First-principles data

## tetragonal ordered Ba₀.₅Sr₀.₅SnN₂ (No. 82)
PBEsol results
softest optical mode frequency at q = 0 (negative if unstable): 105.4 cm^-1

## hexagonal ordered BaCuSb₀.₅As₀.₅ (No. 187)
r²SCAN+rVV10 results
worst-axis ρ_0λ: 289 ×10⁻¹⁶ Ω m²

## InGaPAs (Pmm2), -2.4% uniaxial strain along [001]
MN15 results
calculated bandgap energy: 2.5 eV

## monoclinic Ba₂PaSb₃ (No. 12)
r²SCAN+rVV10 results
shear modulus: 23 GPa
Young's modulus of elasticity: 59 GPa

## monoclinic CsCuNiCl₆ (No. 5)
r²SCAN+U+rVV10 results
E_f: -1.0 eV per atom

## rhombohedral Mg₃Hf₂ (No. 166), (11-20) slab, d_slab = 9.5 Å
r2SCAN results
E_vac − E_F: 3.4 eV

## Li2NbVS4 (P-6m2)
r2SCAN results
avg. spin mag. moment per V (own + induced): 1.11 Bohr magnetons

## InAl7N8 (Cm)
GW (G₀W₀@r²SCAN) results
calculated bandgap energy: 5.1 eV

## monoclinic La₂Sc₃In₄ (No. 14)
r2SCAN results
second-order elastic constant C11: 89.3 GPa
second-order elastic constant C12: 57.7 GPa
second-order elastic constant C13: 34.3 GPa
second-order elastic constant C22: 81.8 GPa
second-order elastic constant C23: 36.9 GPa
second-order elastic constant C33: 113 GPa

## tetragonal Ca₂CuO₂Cl₂ (No. 139)
WC results
DOS near E_F (about ±0.2 eV): 0.126 states/eV per atom

## orthorhombic Ca₂AuGa₃ (No. 69)
r2SCAN results
average Ca Bader charge: 1.39 e
average Au Bader charge: -1.33 e
average Ga Bader charge: -0.48 e

## trigonal BaMnSnF₆ (No. 143)
r²SCAN+U results
remark: without LO-TO splitting
highest Γ-point phonon frequency: 419 cm^-1

## rhombohedral Ti₂Nb₂C₃N (No. 166), spin-orbit: if heavy
isotropic Eliashberg theory in r²SCAN results
superconducting critical temperature T_c from the isotropic Eliashberg equations: 8.6 K

## orthorhombic Sr₃B₂N₄ (No. 71)
r2SCAN results
average Sr Bader charge: 1.55 e
average B Bader charge: 2.04 e
average N Bader charge: -2.18 e

## triclinic C₁₀H₅ClF₂P₂OS (No. 2)
r²SCAN+D3(BJ) results
E_f: -0.2 eV per atom

## MgB (R-3m), (11-20) surface, 4.7 Å film
HSE06 results
remark: doubtful: it includes the strain energy of another functional's geometry
E_surf: 1.7 J m⁻²

## amorphous La0.7Zn0.3O1.16N0.13 on GaN
dielectric-dependent PBE0 results
remark: a learned potential made the glass
calculated band gap of the dielectric: 3.808 eV

## monoclinic C₂₆H₃₀O₁₉ (No. 5)
r²SCAN+rVV10 shifted to the HSE06 gap results
refractive index extrapolated to infinite wavelength: 1.73
electronic contribution to the dielectric constant: 3.01
real refractive index (589 nm): 1.79
long-wavelength refractive-index anisotropy: 0.299
double refraction for 589 nm light: 0.357
Abbe number (ν_d): 17

## rhombohedral BaPdCdGa (No. 160)
PET-MAD-S 1.6 (machine-learned potential) results
E_f: -0.5 eV per atom

## orthorhombic Ti₂Pd (No. 63)
r2SCAN results
Ti 3d orbital occupancy per atom: 2.9
occupied Ti 3d band center relative to the Fermi level: -1.42 eV
Pd 4d orbital occupancy per atom: 9.3
occupied Pd 4d band center relative to the Fermi level: -3.66 eV

## cubic Ti₈CN₇ (No. 225)
r2SCAN results
pressure derivative of the highest mode frequency: 2.9 cm-1/GPa
−∂ln ν/∂ln V for the topmost phonon mode: 1.25
γ_min for phonon modes with ω ≥ 50 cm-1: 1.18
K_0: 292 GPa

## ScPd4Cu (C2/m)
r2SCAN results
Re(ε) at 633 nm: 0.81
dielectric loss factor ε″ at 633 nm wavelength: 26

## cubic ordered In₀.₇₅Al₀.₂₅As (No. 215), positive charge carriers (holes)
HSE06 + SOC results
thermoelectric power at 900 K and a carrier density of 1e+18 cm⁻³: 634 μV K⁻¹
thermoelectric power at 900 K and a carrier density of 1e+19 cm⁻³: 456 μV K⁻¹
thermoelectric power at 900 K and a carrier density of 1e+20 cm⁻³: 266 μV K⁻¹
thermoelectric power at 900 K and a carrier density of 1e+21 cm⁻³: 118 μV K⁻¹

## CaAl12Si4O27 (P-3), at 600 K
r2SCAN results
phonon frequency below which 50% of the heat is carried for a grain size of 100 nm: 147 cm^-1
phonon frequency below which 90% of the heat is carried for a grain size of 100 nm: 419 cm^-1